Calculated properties

Q: What does DFT (PBEsol) give for NaAuF4 (P4/mbm)?
A: The magnetic moment is 0.00 μB/formula unit.

Task: estimate the DFT (r2SCAN) result for Al2CoCr4B4 (Immm) (remark: the magnetic order is undecided).
Answer: magnetic moment 0.00 μB/formula unit

Task: estimate the DFT (r2SCAN) result for diboron trioxide (R-3c).
Answer: magnetic moment 0.00 μB/formula unit

Q: What does DFT (r2SCAN) give for GaRh6VH2 (Fm-3m)?
A: The magnetic moment is 0.00 μB/formula unit.